Calculated properties

Task: estimate the r2SCAN+rVV10 result for Ti3AlC2(0001) on top of Ni2B(110).
Answer: interface separation energy 4.84 J m-2, d_min (film–substrate) 2.33 Å and contact potential difference Φ(Ti3AlC2) − Φ(Ni2B) 0.00239 eV

Q: What does PBEsol give for Mn4WTa5 [P4/mmm]?
A: The volume is 14.5 Å³/atom.

Task: estimate the r2SCAN result for AgCu2Zr2 [P4/mbm].
Answer: magnitude of C_Q(Cu) 9.15 MHz, highest nuclear quadrupole resonance frequency of copper 5.24 MHz, electric field gradient V_zz at Ag 11.0 ×10²¹ V/m² and η of the EFG at Ag 0.00

Task: estimate the r2SCAN result for AlMgON [Pca21].
Answer: energy offset between the first and second valence bands 0.29 eV

Q: What does r2SCAN+rVV10 give for PbI2 [P63mc]?
A: The energy above the hull (EAH) is 0.0 meV/atom, the atomization energy per atom is 2.74 eV/atom, the crystal density is 6.02 g/cm3 and the formation enthalpy with spin-orbit coupling is -0.645 eV/atom.
In experiments on PbI2 (CdI2 type, P-3m1), the density is 6.211 g/cm³ (X-ray density). In experiments on PbI2 (P-3m1), the cohesive energy is 2.02 eV per atom (heats of formation) and the formation enthalpy is -41.6 kcal/mol (298 K).

Q: What does PBE0+SOC give for SnPb3S2Se2 [Cmmm]?
A: The calculated minimum vertical band gap is 0.279 eV.

Q: What does r2SCAN+rVV10 give for a (10-11)-oriented surface of Sn2CdAs2 [R-3m] (outermost layer Cd, subsurface Sn)?
A: The electron work function is 4.11 eV.

Q: What does HSE06 give for CuLi2Sb [F-43m]?
A: The calculated lowest direct bandgap is 1.93 eV and the calculated band gap including spin-orbit coupling is 0.75 eV.

Task: estimate the HSE06 result for Mo incorporated on the vanadium sublattice in V2MgAg2BaO8 [P-3].
Answer: (+1/0) charge transition level above the VBM 3.37 eV, (+1/0) charge transition level below the CBM 1.06 eV, (0/−1) charge transition level above the VBM 3.91 eV and (0/−1) charge transition level below the CBM 0.52 eV

Q: What does r2SCAN give for Pd2La [I4/mmm]?
A: The E_f is -0.83 eV/atom.

Task: estimate the r2SCAN+rVV10 result for AlYBaSe4 [P21/m].
Answer: electron DOS effective mass 0.61 m_0, effective density of states at the conduction band edge at 300 K 1.2e+19 cm^-3, CB1–CB2 separation 0.86 eV, effective hole mass 0.72 m_0, effective hole mass for density of states calculations 1.3 m_0 and VB effective density of states at 300 K 3.7e+19 cm^-3

Q: What does PBEsol+U give for BaGeAs2O8 [C2/m]?
A: The calculated band-gap energy is 3.21 eV.

Task: estimate the HSEsol result for LiFeHfSnO6 [R3] (remark: not the ground state).
Answer: magnetic moment 0.50 μB per atom

Q: What does r2SCAN+rVV10 shifted to the HSE06 gap give for SrBr2·2H2O [C2/m]?
A: The RI at 589 nm (along b) is 1.60, the index of refraction at 589 nm along a principal axis tilted 39° from a is 1.61 and the RI at 589 nm (47° from the c axis) is 1.69.

Q: What does r2SCAN+rVV10 give for C20H28NiS6 [P-1]?
A: The minimum C–H interatomic distance is 1.09 Å, the distance between nearest carbon atoms is 1.38 Å, the minimum C–S interatomic distance is 1.69 Å and the minimum Ni–S interatomic distance is 2.12 Å.

Q: What does HSE06 give for NaVN2 [I-42d]?
A: The calculated band-gap energy is 2.43 eV.